First-principles data

[r2SCAN-L] antiperovskite MgCo3C (space group Pm-3m), In substituting for Mg, 12.5% In: density of states within about 0.4 eV of the Fermi level = 0.721 states/eV per atom, spin polarisation near the Fermi level = -13.68 %, net spin moment of the cell = 9.229 μB, largest spin moment on one atom = 0.497 μB
[PBEsol] Pt2Ge (space group I4/mmm), Al substituting for Ge, 1 in 8: density of states within about 0.4 eV of the Fermi level = 0.287 states/eV per atom
[mBEEF] Sn4Cu4Pt3NiSc4 (space group P-43m), (001) biaxial strain, ε_∥ = +3%, ε_⊥ = 0: density of states within about 0.4 eV of the Fermi level = 0.363 states/eV per atom
[optB88-vdW] YNbN2 (space group P63/mmc): density of states within about 0.4 eV of the Fermi level = 0.029 states/eV per atom
[LDA] Ca2In8Ga (space group Cmmm), Sn substituting for In (site 3 of 3), 1 in 24: density of states within about 0.4 eV of the Fermi level = 0.458 states/eV per atom
[rev-vdW-DF2] Pb3Zr5Te (space group P63/mcm): density of states within about 0.4 eV of the Fermi level = 0.533 states/eV per atom
[PBEsol] Sr3Cr2N8 (space group R-3m), on the lattice of Sr3Cr2O8: density of states within about 0.4 eV of the Fermi level = 0.462 states/eV per atom, spin polarisation near the Fermi level = 1.18 %, largest spin moment on one atom = 0.653 μB
[r2SCAN+SOC] Ga9ZrSc2 (space group P4/mmm): density of states within about 0.4 eV of the Fermi level = 0.339 states/eV per atom
[HSEsol] ZnPd6W (space group P4/mmm), Vac_Zn[0], 32 atoms per supercell: density of states within about 0.4 eV of the Fermi level = 0.256 states/eV per atom
[PBEsol] Mg3Sr3Ca4Ba2 (space group C2/m): density of states within about 0.4 eV of the Fermi level = 1.127 states/eV per atom, shear modulus (Hill average) = 9.93 GPa, Young's modulus (Hill average) = 24.70 GPa, highest zone-centre vibration of the computed cell = 180.3 cm⁻¹, energy of mixing from Ba2SrMg and Ca2SrMg in the P4/mmm structure = 4.704 meV/atom, Poisson's ratio (Hill average) = 0.244
[v2-sregTM] ScGe3BiTe6 (space group R3m) (remark: doubtful: the average over energy may be far from the value at the Fermi level itself, and can even change the other way): density of states within about 0.4 eV of the Fermi level = 0.334 states/eV per atom
[optB88-vdW] PtCu15 (space group P-6m2): density of states within about 0.4 eV of the Fermi level = 0.335 states/eV per atom
[vdW-DF-C09] Sn3Hg3Se2Te4 (space group Cm): density of states within about 0.4 eV of the Fermi level = 0.333 states/eV per atom
[PBEsol] Al3Pd4 (space group Immm): density of states within about 0.4 eV of the Fermi level = 0.376 states/eV per atom, shear modulus (Hill average) = 46.76 GPa, Young's modulus (Hill average) = 127.8 GPa, highest zone-centre vibration of the computed cell = 343.9 cm⁻¹, Poisson's ratio (Hill average) = 0.367, longitudinal speed of sound in a polycrystal = 5.172 km/s
[BEEF-vdW] ordered BaMg0.25Cd0.75 (space group Im-3m): density of states within about 0.4 eV of the Fermi level = 0.917 states/eV per atom, shear modulus (Hill average) = 11.55 GPa, Young's modulus (Hill average) = 28.70 GPa, energy of mixing from BaMg and BaCd in the Pmma structure = 4.325 meV/atom, Poisson's ratio (Hill average) = 0.242, longitudinal speed of sound in a polycrystal = 2.677 km/s
[r2SCAN+SOC] HfTa3Pt4Si4 (space group Pm): density of states within about 0.4 eV of the Fermi level = 0.464 states/eV per atom, energy of mixing from HfPtSi and TaPtSi in the Pnma structure = 4.972 meV/atom